Q: What does HSE06 give for C substituting for Si at the type-A CoSi₂(111)/Si(111) interface (at a coverage of 1.95 × 10¹⁴ atoms cm⁻²) (remark: another sort of site lies lower; a lone dopant may differ; an idealized interface; the same calculation in r2SCAN failed its lab check)?
A: The shift of the electron barrier (doped less clean) is 0.00 eV.